* Al8C2S7O (Cm, monoclinic): DFT-PBEsol volume of the unit cell (36 atoms) 660.3 Å³
* Sr6MgZn (I4/mmm, tetragonal): DFT-r2SCAN volume of the unit cell 710.9 Å³, number of formula units Z 2, volume per atom 44.43 Å³
* Sc4BiSb3Se4 (I4mm, tetragonal): DFT-r2SCAN volume of the unit cell (Z = 2) 593.0 Å³
* Ac2Pt (Fd-3m, cubic): DFT-r2SCAN volume of the unit cell (Z = 16) 1901 Å³
* Li2ScTlS2Se2 (P1, triclinic): DFT-HSE06 volume of the unit cell 200.0 Å³, number of atoms in the cell 8
* GeSiC2 (P-6m2, hexagonal): PET-OMAD-S+D3(BJ) (machine-learned potential) volume of the unit cell 56.39 Å³, number of formula units Z 1
* Pd4Ag3 (C2/m, monoclinic): PET-OMAD-S (machine-learned potential) volume of the unit cell 215.2 Å³, number of formula units Z 2
* TaNbCrRu (F-43m, cubic): DFT-r2SCAN volume of the unit cell 243.2 Å³, number of atoms in the cell 16
* 3R-YCuO2: DFT-r2SCAN volume of the unit cell (hexagonal axes) 184.1 Å³, number of atoms in the cell 12, volume per atom 15.35 Å³
* Sn2CSi9 (P3): DFT-PBE volume of the unit cell 242.6 Å³, number of formula units Z 1
* Nd2PdPtO5 (P42/m): DFT-r2SCAN volume of the unit cell 488.2 Å³, number of formula units Z 4, volume per atom 13.56 Å³
* cinnabar-type HgSe: DFT-r2SCAN volume of the unit cell (6 atoms) 167.1 Å³, volume per atom 27.85 Å³